## barium monofluorophosphate(10-1) slab (P2_1/c), OF-terminated, with F beneath, from the bulk band edges
DFT-r2SCAN results
surface electron affinity: 0.63 eV